Computed values

Formula; Space group; Case; Method; Remark; Result; observed
Sc2Ni3Ge5; Cmc21, orthorhombic; -; r2SCAN, harmonic; -; "r2SCAN first phonon gap ω_top/ω_bottom (no gap = 1) 1; r2SCAN ZPE 32.4 meV atom⁻¹; r²SCAN-calculated S_vib at 298 K 321 J/(mol K)"; -
MnTiO3; R3c, rhombohedral; -; r2SCAN+U; -; "C_V,m at 50 K 9.5 J/(mol K); C_V,m at 100 K 36.0 J/(mol K); C_V,m at 200 K 76.5 J/(mol K); C_V,m at 298 K 96.5 J/(mol K); C_V,m at 600 K 116.0 J/(mol K); C_V,m at 1000 K 121.5 J/(mol K)"; MnTiO3 (R-3): heat capacity = 23.86 cal/(mol K) (298 K)
a-B24Co27Fe49; -; -; r2SCAN; a learned potential made the glass; "S_vib at room temperature 2.87 k_B per atom; phonon zero-point energy 51.1 meV atom⁻¹"; -
Ru2CuAl6; C2/c, monoclinic; -; PBEsol+DMFT; -; γ 10.035 mJ/(mol K²); -
SrCa2AgN; P4/mmm, tetragonal; -; r2SCAN+rVV10; -; "energy above the ground-state hull 92 meV atom⁻¹; E_coh 3.44 eV atom⁻¹; DOS at the Fermi level 0.53 per eV per atom; Sommerfeld constant without mass enhancement 6.25 mJ/(mol K²); crystallographic density D_x 3.93 g/cm³"; -
CaIrBO5; P-1; -; r2SCAN; -; "energy above the ground-state hull 79 meV atom⁻¹; E_coh 5.70 eV atom⁻¹; DOS at the Fermi level 0.19 per eV per atom; Sommerfeld constant without mass enhancement 3.52 mJ/(mol K²); crystallographic density D_x 6.45 g/cm³; ΔE_f with SOC -2.019 eV atom⁻¹"; -
glassy S20Sb15Se9Te56; -; -; r2SCAN+rVV10; a learned potential made the glass; "S_vib at room temperature 5.63 k_B per atom; phonon zero-point energy 21.6 meV atom⁻¹"; -
Ca2GaSbP; P21/m, monoclinic; -; r2SCAN+rVV10; -; "energy above the ground-state hull 120 meV atom⁻¹; E_coh 3.68 eV atom⁻¹; DOS at the Fermi level 0.38 per eV per atom; Sommerfeld constant without mass enhancement 4.50 mJ/(mol K²); crystallographic density D_x 3.77 g/cm³; ΔE_f with SOC -0.924 eV atom⁻¹"; -
Ce3NpZr2N6; C2/m; -; r2SCAN; -; "energy above the ground-state hull 3 meV atom⁻¹; E_coh 6.48 eV atom⁻¹; DOS at the Fermi level 0.66 per eV per atom; Sommerfeld constant without mass enhancement 18.6 mJ/(mol K²); crystallographic density D_x 8.90 g/cm³; ΔE_f with SOC -1.789 eV atom⁻¹"; -
TiTaNb6; Amm2; -; r2SCAN; -; "energy above the ground-state hull 16 meV atom⁻¹; E_coh 6.39 eV atom⁻¹; DOS at the Fermi level 1.38 per eV per atom; Sommerfeld constant without mass enhancement 26.00 mJ/(mol K²); crystallographic density D_x 9.11 g/cm³; ΔE_f with SOC 0.013 eV atom⁻¹"; -
FeAlN2; P-4m2, tetragonal; -; r2SCAN, quasi-harmonic to first order, at constant pressure, with the electrons' part, if any; -; r2SCAN-calculated heat capacity Cp at room temperature 67.6 J/(mol K); -
NbNi4Al; C2/m, monoclinic; -; r2SCAN; -; "energy above the ground-state hull 84 meV atom⁻¹; E_coh 5.10 eV atom⁻¹; DOS at the Fermi level 0.77 per eV per atom; Sommerfeld constant without mass enhancement 10.92 mJ/(mol K²); crystallographic density D_x 8.09 g/cm³"; -
V6MoSi; Pm-3, cubic; -; PBEsol+DMFT; -; γ 12.592 mJ/(mol K²); -
BaAgP; P-6m2; -; PET-OMAD-S (machine-learned potential); -; "lowest Γ-point phonon frequency excluding acoustic modes (imaginary reported as negative) 95.51 cm^-1; linear CTE α_avg (300 K) 14.70 ppm/°C; in-plane (⊥ c) coefficient of linear thermal expansion at room temperature 10.01 ppm/°C; c-axis coefficient of thermal expansion (CTE) at room temperature 24.07 ppm/°C; Grüneisen constant γ at room temperature 1.438; heat capacity C_p at room temperature 73.35 J/(mol K)"; -
NiPtSi4; P4/mmm, tetragonal; -; PBEsol+DMFT; -; γ 4.506 mJ/(mol K²); -
VReSe4; Cm, monoclinic; pressure: 2 GPa; PBEsol+DMFT; -; γ 5.232 mJ/(mol K²); -